First-principles data

## Ir₅Os₂Ru₃Re₂ in Pm, no. 6
r²SCAN results
volume of the unit cell (12 atoms): 168.1 Å³